formula & space group & case & theory & r2SCAN energy change on adsorption of CH$_4$ without dissociation [eV] \\
\hline
Er$_2$GaS (erbium gallium sulfide) & Cmcm, #63 & (0 1 0) surface plane & r2SCAN & -0.16 \\